With HSE, we obtain for a (11-20) slab of nowackiite (Zn3Cu6As4S12) (outermost layer S, subsurface Cu and ZnS, from the bulk band edges) a surface IP of 5.72 eV. With r²SCAN, we obtain for LiAgCu2O2 (Ibam) a distance to the convex hull of 78 meV atom⁻¹, a cohesive energy (E_coh) of 3.83 eV atom⁻¹ and a volumetric mass density of 6.29 g/cc. With r²SCAN+U, we obtain for MnCo3La4O12 (P-1) a bulk modulus K of 162 GPa. Calculations on Gd2HgO4 (C2/m) with r²SCAN yield a Gd spin moment magnitude (with SOC) of 6.81 μ_B. Calculations on TaRh2 (I41/amd) with r²SCAN yield a Bader volume averaged over Ta sites of 12.8 Å³ and a Bader volume averaged over Rh sites of 15.9 Å³. Calculations on SnWV (I4/mmm) with r²SCAN yield a shear modulus μ of 77.2 GPa, a modulus of elasticity of 198 GPa, a ν of 0.28, a volumetric mass density of 10.9 g/cc, a K of 152 GPa and a Ranganathan–Ostoja-Starzewski anisotropy index of 0.05. Calculations on a (110) slab of GaFe4Ti3 (P4/mmm) (4.1 Å film) with GGA-PBEsol (remark: doubtful) yield an electronic density of states near the Fermi level (within about 0.2 eV) of 1.166 states/eV per atom, a spin polarisation of the electronic states near the Fermi level of -48.30 % and a maximum site-projected spin moment of 1.593 μ_B. Calculations on Cu3TaTe3S (R3m) with r²SCAN + spin-orbit coupling yield a valence-band spin splitting of 10 meV, a coefficient α of the SOC-induced valence-band spin splitting of 0.30 eV Å, a magnitude of the conduction-band spin splitting of 44 meV and a spin-splitting parameter α of the conduction band of 0.51 eV Å.